Simulation summary

| compound | space group | functional | result |
|---|---|---|---|
| rubidium azide | R-3m | LDA | volume of the conventional unit cell (hexagonal axes) 251.9 Å³; number of atoms in the cell 12 |
| Ti2TaMoCo12 | Fmm2 | PET-OMat-S (machine-learned potential) | volume of the conventional unit cell 750.3 Å³; number of atoms in the cell 64 |
| W4SeTe7 | Cm | rVV10 | volume of the conventional unit cell 623.8 Å³; number of formula units Z 2 |
| ZrVW | Imma | r2SCAN | volume of the conventional unit cell (12 atoms) 209.6 Å³ |
| NaKTaNbO6 | R3 | r2SCAN+rVV10 | volume of the conventional unit cell (hexagonal axes) 373.0 Å³; number of atoms in the cell 30 |
| Hf2Si3C5 | R3m | PBEsol | volume of the conventional unit cell (hexagonal axes, 30 atoms) 372.0 Å³ |
| NaAlH2 | Cmcm | HSE06 | volume of the conventional unit cell (16 atoms) 251.8 Å³ |
| SrHOCl | P63mc | r2SCAN+D3(BJ) | volume of the conventional unit cell 146.0 Å³; number of atoms in the cell 8 |
| KAgNpS3 | Cmcm | r2SCAN | volume of the conventional unit cell 603.8 Å³; number of atoms in the cell 24; volume per atom 25.16 Å³ |
| Li6H2ClF3 | Cm | HSE06 | volume of the conventional unit cell (24 atoms) 243.6 Å³ |
| Hg2TcF5 | C2/m | r2SCAN+rVV10 | volume of the conventional unit cell (Z = 2) 278.1 Å³ |
| TiCu5Ga2 | P4/mmm | r2SCAN | volume of the conventional unit cell (8 atoms) 102.4 Å³ |
| CaCuAlP2 | P3m1 | r2SCAN+rVV10 | volume of the conventional unit cell (Z = 1) 91.30 Å³; volume per atom 18.26 Å³ |
| Hf2MnCo2Al5 | P4/mbm | r2SCAN | volume of the conventional unit cell 303.4 Å³; number of atoms in the cell 20 |
| KCuAu2S2 | C2/m | r2SCAN | volume of the conventional unit cell (Z = 4) 614.6 Å³; volume per atom 25.61 Å³ |
| beta-Cu2HgI4 | I-42m | LDA | volume of the conventional unit cell (Z = 2) 435.8 Å³ |
| diamond (carbon) | - | PET-OMAD-S (machine-learned potential) | volume of the conventional unit cell 44.91 Å³; number of atoms in the cell 8 |
| Ru3Co2Al5 | P4/mmm | HSE06 | volume of the conventional unit cell 124.2 Å³; number of atoms in the cell 10 |
| PbMgSeTe | R3m | LDA | volume of the conventional unit cell (hexagonal axes, Z = 3) 378.8 Å³ |
| Y2NiTe6 | Amm2 | PBEsol | volume of the conventional unit cell (Z = 2) 477.4 Å³ |
| molybdenum diboride | Pmmn | BEEF-vdW | volume of the conventional unit cell (6 atoms) 57.50 Å³ |
| SrTcO3 | C2/m | HSE06 | volume of the conventional unit cell 299.5 Å³; number of formula units Z 4 |
| CuAl | Pm-3m | PBE | volume of the conventional unit cell 26.84 Å³; number of atoms in the cell 2; volume per atom 13.42 Å³ |
| Pd2Au3 | P-3m1 | r2SCAN | volume of the conventional unit cell 82.40 Å³; number of formula units Z 1; volume per atom 16.48 Å³ |
| Y2TeSe2 | Immm | HSE06+D3 | volume of the conventional unit cell 301.9 Å³; number of atoms in the cell 10; volume per atom 30.19 Å³ |
| gadolinium(II) oxide | P-3m1 | r2SCAN | volume of the conventional unit cell 79.12 Å³; number of atoms in the cell 4 |
| Hf2Mn | Cmcm | r2SCAN | volume of the conventional unit cell 236.6 Å³; number of formula units Z 4 |
| LaNi2Ga | R-3m | vdW-DF2 | volume of the conventional unit cell (hexagonal axes) 238.9 Å³; number of formula units Z 3 |
| CuIn2S4 | I-4 | r2SCAN | volume of the conventional unit cell (14 atoms) 327.9 Å³ |
| Na3TaBr2F6 | P-1 | r2SCAN+rVV10 | volume of the conventional unit cell 914.4 Å³; number of formula units Z 4 |
| Mg2CuFeO3Se | P4/nmm | PET-OMat-S (machine-learned potential) | volume of the conventional unit cell 217.0 Å³; number of atoms in the cell 16 |
| WMoSe4 | C2/m | PET-OMat-S+D3(BJ) (machine-learned potential) | volume of the conventional unit cell 477.1 Å³; number of formula units Z 4; volume per atom 19.88 Å³ |